Computed values

PBEsol gives the barium gold gallium germanide BaAu2GaGe (space group I-4m2, No. 119) ((110) plane strained biaxially by -0.75%) a lowest optical phonon at the zone centre (negative if imaginary) of 56.68 cm⁻¹.

r2SCAN gives Ca2Ir2GaAl3 (space group Cm) a plasma frequency of 4.49 eV, a rms Fermi velocity of 5.95 ×10⁵ m/s, a resistivity times mean free path of 15.5 ×10⁻¹⁶ Ω m², a lowest plasma frequency of 2.26 eV, a highest plasma frequency of 5.29 eV and a resistivity times mean free path along best axis of 11.4 ×10⁻¹⁶ Ω m².

r2SCAN predicts that intermetallic MgNi4Zn3 (space group P4/mmm, No. 123) has a nearest neighbours (Ni–Zn) of 2.47 Å and a nearest neighbours (Mg–Ni) of 2.55 Å.

r2SCAN gives intermetallic Nd3Zn11 (space group Immm, No. 71) an elastic constant (C44) of 49.2 GPa, an elastic constant (C55) of 28.0 GPa and an elastic constant (C66) of 43.8 GPa.

r2SCAN gives La2Co5B4 (space group C2/m) a volume of 12.6 Å³/atom.

r2SCAN+U+rVV10 predicts that Tl2Co3F8 (space group C2/m) has an electrons per atom (filled shells, Tl 6s) of 1.9, a band centre from the valence band top (filled shells, Tl 6s) of -2.82 eV, an electrons per atom (filled shells, Tl 6p) of 0.4, a band centre from the valence band top (filled shells, Tl 6p) of -3.90 eV, an electrons per atom (filled shells, Co 3d) of 7.1 and a band centre from the valence band top (filled shells, Co 3d) of -2.40 eV.

HSE06 gives GaBeNS (space group Pca21, No. 29) a complexity factor of the electrons in HSE06 of 1, an electron mass in HSE06, in the lightest direction of 0.31 mₑ, an electron mass in HSE06, in the heaviest direction of 0.39 mₑ, a least vertical distance from the electrons' band to the next, near its edge, in HSE06 of 0.91 eV, an assured complexity factor of the electrons in HSE06 of 1 and an assured density-of-states mass of the electrons in HSE06 of 0.33 mₑ.

r2SCAN gives Hf4Zn (space group I4/mmm) a mean Bader basin volume (Hf) of 20.6 Å³ and a mean Bader basin volume (Zn) of 20.1 Å³.